We ran r²SCAN on Ba2In2Sn2As (space group C2/m) and found that its shear modulus μ is 14.4 GPa, its modulus of elasticity is 37.0 GPa, its Poisson's ratio ν is 0.29, its D_calc is 5.88 g/cc, its bulk modulus is 28.1 GPa and its AU is 2.6.